First-principles data

AlB2-type HfB2 in P6/mmm was studied in r²SCAN (remark: doubtful), where its ωp ∥ c equals 4.723 eV. Within r²SCAN, Al4Cu in I4/mmm (remark: doubtful) is found to have an ωp ∥ c of 8.178 eV and an out-of-plane (c-axis) ρλ product of 8.769 10⁻¹⁶ Ω m². Y2C in R-3m (+1.5% uniaxial deformation along [0001]) was studied in r²SCAN (remark: doubtful), where its ωp ∥ c equals 1.407 eV. AlCo in P4/mmm (fixed TaAl cell) was studied in GGA-PBEsol, where its ωp ∥ c equals 5.790 eV, its (ρλ)_avg over directions equals 7.827 10⁻¹⁶ Ω m², its basal-plane ρλ equals 8.315 10⁻¹⁶ Ω m² and its out-of-plane (c-axis) ρλ product equals 7.006 10⁻¹⁶ Ω m². Within r²SCAN, VNb2CN2 in P-6m2 (on the lattice of TaNb2CN2) (remark: doubtful) is found to have an ωp ∥ c of 1.472 eV. Within r²SCAN, Al2LaGe2 in P-3m1 (remark: doubtful) is found to have an ωp ∥ c of 1.854 eV and an out-of-plane (c-axis) ρλ product of 74.28 10⁻¹⁶ Ω m².